Computed values

Task: estimate the r²SCAN result for ZrNbAs [Pnma, orthorhombic].
Answer: absorption cross section per unit volume of a small sphere in water from 400 to 700 nm 14 μm²/μm³ and absorption cross section per unit volume of a small sphere in water from 700 to 1350 nm 4.8 μm²/μm³

Q: What does r²SCAN give for HfTi2B6 [P6/mmm, hexagonal]?
A: The N(EF) with SOC is 0.11 per eV per atom and the SOC-corrected cohesive energy is 6.91 eV per atom.

Task: estimate the r2SCAN+rVV10 result for a cubic YMg(110)/cubic LuMg(110) junction.
Answer: ideal work of separation 2.39 J/m², shortest interatomic distance across the interface 3.22 Å and contact potential -0.103 eV

Q: What does r2SCAN with HSE06 band edges give for a W-on-Mg antisite defect in wolframite-type MgWO4 (remark: further charges may be stable)?
A: The unpaired electron count at charge +4 is 0.00, the unpaired electron count at charge +3 is 1, the unpaired electron count at charge +2 is 2, the unpaired electron count at charge +1 is 3 and the unpaired electron count at charge 0 is 2.

Task: estimate the r2SCAN+rVV10 result for YRu2O5 [Pnma, orthorhombic] (spin polarization neglected).
Answer: enthalpy of formation -2.02 eV per atom

Q: What does r²SCAN give for BaSr2Zn2 [C2/c, monoclinic]?
A: The E_coh per atom is 1.83 eV per atom and the density is 3.76 g/cc.

Task: estimate the r2SCAN+rVV10 result for C5H5CuIN3O2 [P2_1/c, monoclinic].
Answer: ΔE(VB1–VB2) 0.00 eV

Q: What does r²SCAN give for Fe3Co [C2/m]?
A: The Drude plasma energy ħΩ_p is 6.02 eV, the rms band velocity at the Fermi level is 6.85 ×10⁵ m/s, the ρλ is 11.2 ×10⁻¹⁶ Ω m², the minimum unscreened plasma frequency is 5.64 eV, the ħω_p (max) is 6.27 eV and the ρλ along the most favorable axis is 10.3 ×10⁻¹⁶ Ω m².